DFT results

A single zirconium impurity atom in ZrW24Mo7 (Fm-3m, No. 225) was studied in r2SCAN meta-GGA (remark: with the Zr on W), where its heat of solution of the dopant equals -0.04 eV, its heat of solution of the dopant at saturation equals 0.37 eV, its change of volume by one atom of the dopant equals 4.1 Å³ and its binding energy of the dopant with a vacancy equals 0.21 eV.